Within DFT-PBEsol, TaNbCu3Al3 (P4mm) is found to have a N(E) within ~0.2 eV of EF of 0.508 states/eV per atom, a Voigt–Reuss–Hill shear modulus of 68.50 GPa, a Young's modulus (Voigt–Reuss–Hill average) of 177.9 GPa, an elastic stiffness constant C11 of 212.8 GPa, an elastic stiffness constant C12 of 122.3 GPa and an elastic stiffness constant C13 of 112.3 GPa.